Simulation summary

Formula & Theory & Volume of the conventional unit cell (Z = 1) [Å³] \\
\hline
Cu3Au-type ScIr$_{3}$ & HSE06 & 59.59 \\